DFT results

Sc6PdPt5 (space group Cmmm) by r²SCAN => resistivity times mean free path along worst axis 9.24 ×10⁻¹⁶ Ω m²
monoclinic Ag₂CuTe₂S₆ (space group C2/m) by r²SCAN => resistivity times mean free path along worst axis 91.1 ×10⁻¹⁶ Ω m²
tetragonal SrCa₂SnN (space group P4/mmm) by r2SCAN+rVV10 => resistivity times mean free path along worst axis 62.2 ×10⁻¹⁶ Ω m², spin polarisation of current -6 %
tetragonal Zr₂PdPt₉ (space group P4/mmm) by r²SCAN => resistivity times mean free path along worst axis 21.4 ×10⁻¹⁶ Ω m²
rhombohedral YRh₂Pt (space group R3̄m) by r²SCAN => resistivity times mean free path along worst axis 19.3 ×10⁻¹⁶ Ω m²
Au2PdGa (space group P4/mmm) by r²SCAN => resistivity times mean free path along worst axis 10.7 ×10⁻¹⁶ Ω m²
NdPt5 (space group P6/mmm) by r²SCAN => resistivity times mean free path along worst axis 13.3 ×10⁻¹⁶ Ω m²
tetragonal Y₅CuAg₄ (space group P4/mmm) by r²SCAN => resistivity times mean free path along worst axis 18.1 ×10⁻¹⁶ Ω m²